Calculated properties

Crystal  Space group  System  Functional  Remark  Result
La2Au3ZnSn4  P-4m2  -  r²SCAN  -  absorption of a small sphere in water (400 to 700 nm) 13 μm²/μm³; absorption of a small sphere in water (700 to 1350 nm) 5.0 μm²/μm³
PbS₂Ti  R-3m, rhombohedral  (01-12) surface plane  r²SCAN  -  work function 4.58 eV
AlGa₄La₂Zn₃  P-4m2, tetragonal  -  r²SCAN  -  nearest neighbours (Zn–Ga) 2.47 Å; nearest neighbours (Ga–Al) 2.60 Å; nearest neighbours (La–Ga) 3.27 Å
AgAlGeSe₄  I-4, tetragonal  -  r²SCAN+rVV10  -  field gradient Vzz (Ag) 3.53 ×10²¹ V/m²; field gradient's asymmetry (Ag) 0.00; field gradient Vzz (Al) -0.108 ×10²¹ V/m²; field gradient's asymmetry (Al) 0.00; quadrupole coupling size (Al) 0.384 MHz; highest NQR line (Al) 0.115 MHz
α-quartz O₂Si  -  nearest-neighbor Naᵢ–C_O pair  PBE0  C_O–Na_i(+2) may not be converged; C_O–Na_i(+1) is lower with its parts further apart  transition level above valence band (+2/+1) 1.87 eV
As₂BaHfO₈  P-3m1, trigonal  on the lattice of BaHfV2O8  r²SCAN  -  bulk modulus 64 GPa
S₅TaW  C2/c, monoclinic  at 3 GPa  mBEEF  -  density of states within about 0.4 eV of the Fermi level 0.486 states/eV per atom
Ca₅Cu  C2/m, monoclinic  -  r²SCAN  -  volume 35.8 Å³ per atom
AsBa₂Br  R-3m, rhombohedral  -  r²SCAN+rVV10  -  mean Bader basin volume (Ba) 30.3 Å³; mean Bader basin volume (As) 47.2 Å³; mean Bader basin volume (Br) 44.3 Å³
BeCdO₂  I-42d, tetragonal  -  r²SCAN  -  vibrational free energy (50 K) 78 meV/atom; vibrational free energy (100 K) 76 meV/atom; vibrational free energy (200 K) 68 meV/atom; vibrational free energy (298 K) 53 meV/atom; vibrational free energy (600 K) -27 meV/atom; vibrational free energy (1000 K) -185 meV/atom
CrFe₂Ru  I4/mmm, tetragonal  -  GGA-PBEsol  doubtful  density of states within about 0.2 eV of the Fermi level 1.074 states/eV per atom; mean Fermi velocity 3.464 10⁵ m/s; spin polarisation near the Fermi level -40.71 %; largest spin moment on one atom 1.095 μB
CGe₆Ti₁₀  P-31m, trigonal  -  r²SCAN  -  electrons per atom (filled shells, Ti 3d) 2.9; band centre from the Fermi level (filled shells, Ti 3d) -1.74 eV; electrons per atom (filled shells, Ge 4s) 1.4; band centre from the Fermi level (filled shells, Ge 4s) -9.11 eV; electrons per atom (filled shells, Ge 4p) 3.2; band centre from the Fermi level (filled shells, Ge 4p) -3.06 eV
Mg₂Sc₂Y₃  Cmmm, orthorhombic  -  r²SCAN  -  resistivity times mean free path along worst axis 87.6 ×10⁻¹⁶ Ω m²
Bi₂O₂₁S₆  P-1, triclinic  -  r²SCAN  -  nearest neighbours (S–O) 1.42 Å; nearest neighbours (Bi–O) 2.38 Å
Be(0001)–aluminium diboride-type YB₂(10−11) interface  -  -  r²SCAN+rVV10  -  work of separation 2.50 J/m²; work of adhesion (at most twice the metal's surface energy) 2.50 J/m²; contact angle 75 degrees; spacing 1.91 Å
AlBiIn₃P₃  Cm, monoclinic  -  PET-OMat-S+D3(BJ) (machine-learned potential)  without LO-TO splitting  top optical phonon 396 cm⁻¹